We ran r²SCAN + spin-orbit coupling on monoclinic C₈H₁₈N₂O₉ (#13) and found that its SOC-induced valence-band spin splitting is 0.00 meV, its valence-band spin-splitting strength α_v is 0.00 eV Å, its conduction band spin-splitting energy is 0.00 meV and its linear spin-splitting coefficient of the conduction band is 0.00 eV Å.